[PBE+D3(BJ)] NbS8SnTi2 in #2: excess enthalpy over a mechanical mixture of C2/m TiSnS4 and C2/m TiNbS4 = 31.86 meV atom⁻¹